MgPd$_2$Cu [I4/mmm, no. 139] | DFT (r2SCAN) | E$_{hull}$ 0.0 meV atom⁻¹ | E$_{coh}$ per atom 3.93 eV atom⁻¹ | total DOS at the Fermi energy 0.22 per eV per atom | γ$_{bare}$ 2.08 mJ/(mol K²) | crystal density 8.80 g cm⁻³